First-principles data

* tetragonal Ti2Nb2WRu3 (P4/mmm): MS-PBEl (remark: doubtful: it includes the strain energy of another functional's geometry) relative energy vs. the P4mm ordering with 17% heteroatomic pairs 76.06 meV atom⁻¹